{"compound": "ReO2F3 (rhenium dioxide trifluoride)", "space_group": "P2_1/c", "system": "(100) slab, top layer F, then O, from the bulk band edges", "method": "HSE", "surface ionization energy [eV]": 10.34}
{"compound": "ilmenite sodium bismuthate", "space_group": "R-3", "method": "r²SCAN", "electron Frohlich coupling": 1.45, "electron polaron binding [meV]": 83, "electron polaron mass [m_e]": 0.51, "mean longitudinal polar phonon [meV]": 57}
{"compound": "C4H9Br2NO2Pb2", "space_group": "P-1", "method": "r²SCAN+rVV10", "electron mass (at 7° from [01−1]) [m_e]": 0.55, "electron mass (at 19° from a) [m_e]": 3.2, "electron mass (at 21° from [1−1−1]) [m_e]": 44}
{"compound": "RuCu2Zn5", "space_group": "I4/mmm", "method": "r²SCAN", "elastic constant (C11) [GPa]": 187, "elastic constant (C12) [GPa]": 115, "elastic constant (C13) [GPa]": 134, "elastic constant (C33) [GPa]": 173, "elastic constant (C44) [GPa]": 102, "elastic constant (C66) [GPa]": 78.6}
{"compound": "IrO2 (iridium oxide)", "space_group": "R-3m", "method": "r²SCAN+rVV10", "remark": "doubtful: the average over energy may be far from the value at the Fermi level itself, and can even change the other way", "density of states within about 0.2 eV of the Fermi level [states/eV per atom]": 0.845}
{"compound": "Sc5GaN6", "space_group": "P4/mmm", "method": "WC", "remark": "doubtful: the gap is so narrow that the bands may be crossed or inverted", "calculated smallest direct gap [eV]": 0.067}
{"compound": "Pd6Cu2Zn", "space_group": "Fmmm", "method": "r²SCAN", "plasma frequency [eV]": 6.00, "rms Fermi velocity [×10⁵ m/s]": 5.74, "resistivity times mean free path [×10⁻¹⁶ Ω m²]": 9.12, "lowest plasma frequency [eV]": 5.50, "highest plasma frequency [eV]": 6.32, "resistivity times mean free path along best axis [×10⁻¹⁶ Ω m²]": 8.01}
{"compound": "SnTe (tin telluride)", "space_group": "Pnma", "method": "HSE06+SOC", "undoped Seebeck coefficient (a, 600 K) [μV/K]": -442, "undoped Seebeck coefficient (a, 900 K) [μV/K]": -362, "undoped Seebeck coefficient (b, 300 K) [μV/K]": 532, "undoped Seebeck coefficient (b, 600 K) [μV/K]": 346, "undoped Seebeck coefficient (b, 900 K) [μV/K]": 278}
{"compound": "SrCo2GeP", "space_group": "I4mm", "method": "GGA-PBEsol", "lowest optical phonon at the zone centre (negative if imaginary) [cm⁻¹]": 129.0, "resistivity from phonons at 300 K (in the basal plane) [μΩ cm]": 25.43, "resistivity from phonons at 300 K (along c) [μΩ cm]": 29.61, "electron-phonon coupling constant λ": 0.308, "electrons' mean free path at 300 K [nm]": 6.219}
{"compound": "Rb4La3PuO8", "space_group": "R-3m", "method": "r²SCAN", "sizes of spin moments (with spin-orbit coupling, Pu) [μB]": 4.24, "net spin moment (with spin-orbit coupling) [μB per formula unit]": 4.85}
{"compound": "ScRuH", "space_group": "Pmma", "method": "r²SCAN", "reflectance (450 nm) [%]": 44, "reflectance (550 nm) [%]": 48, "reflectance (633 nm) [%]": 51, "reflectance (650 nm) [%]": 52}
{"compound": "Mg4Ni3Cu", "space_group": "P4/mmm", "method": "r²SCAN", "width of hyperbolic range [eV]": 0.00, "mean interband ε2 from 800 to 2500 nm": 30}
{"compound": "TiSi2(010) (Cmcm)/Ho(10-10) (P6_3/mmc) junction", "method": "r²SCAN+rVV10", "work of separation [J/m²]": 3.94, "shortest distance across [Å]": 2.81, "contact potential [eV]": 1.76}
{"compound": "La2MgPtSe5", "space_group": "Pnma", "method": "r²SCAN+rVV10", "density [g/cm³]": 7.00, "energy above competing phases [meV/atom]": 16, "cohesive energy [eV/atom]": 5.03}
{"compound": "Cu2Ga2Se3S", "space_group": "C2", "system": "(11-1) slab, top layer GaSe2, then Cu, from the bulk band edges", "method": "HSE", "surface electron affinity [eV]": 4.18}
{"compound": "PaAs2(001) (P4/nmm)/NiO(100) (Fm-3m) Schottky contact", "method": "r²SCAN+rVV10 with HSE06 band edges", "remark": "this method failed a lab check: a barrier's change between two metals on one substrate", "electron barrier [eV]": 2.25, "hole barrier [eV]": 2.38}
{"compound": "MgSbF5", "space_group": "C2/c", "method": "HSE", "calculated band gap [eV]": 5.90}
{"compound": "Li2Ti2VN5", "space_group": "P2_1/c", "method": "r²SCAN", "magnetic moment [μB per atom]": 0.00}
{"compound": "Nb3VSn2C2", "space_group": "P3m1", "method": "r²SCAN", "elastic constant (C11) [GPa]": 229, "elastic constant (C12) [GPa]": 72.5, "elastic constant (C13) [GPa]": 135, "elastic constant (C33) [GPa]": 262, "elastic constant (C44) [GPa]": 100, "elastic constant (C14) [GPa]": 2.9}
{"compound": "AgAl4", "space_group": "I4/m", "method": "r²SCAN", "reflectance (450 nm) [%]": 81, "reflectance (550 nm) [%]": 77, "reflectance (633 nm) [%]": 77, "reflectance (650 nm) [%]": 77}
{"compound": "MgZnO2", "space_group": "P3m1", "method": "r²SCAN", "highest phonon frequency [cm-1]": 738, "highest longitudinal phonon frequency at gamma [cm-1]": 737, "mean phonon frequency [cm-1]": 345, "Debye temperature of the mean phonon frequency [K]": 662, "widest phonon gap [cm-1]": 0, "zero point energy [meV/atom]": 64.2}
{"compound": "Ba(BrO3)2 (barium bromate)", "space_group": "C2/c", "method": "r²SCAN", "bulk over shear modulus": 1.41, "longitudinal sound speed [km/s]": 3.25, "transverse sound speed [km/s]": 1.96, "mean sound speed [km/s]": 2.17, "Debye temperature [K]": 246, "minimum lattice thermal conductivity [W/(m K)]": 0.58}
{"compound": "Sn5SbSe4", "space_group": "I4/m", "method": "r²SCAN+rVV10", "field gradient Vzz (Sb) [×10²¹ V/m²]": 16.6, "field gradient's asymmetry (Sb)": 0.00, "quadrupole coupling size (Sb) [MHz]": 218, "highest NQR line (Sb) [MHz]": 65.3, "field gradient Vzz (Se) [×10²¹ V/m²]": -2.52, "field gradient's asymmetry (Se)": 0.32}
{"compound": "InAl3N3P", "space_group": "Pm", "system": "substitutional As impurity at the P site (AsP), 1/4 substitution", "method": "HSE", "calculated widest gap near the Fermi level [eV]": 0.444, "calculated gap between filled and empty levels [eV]": 0.444}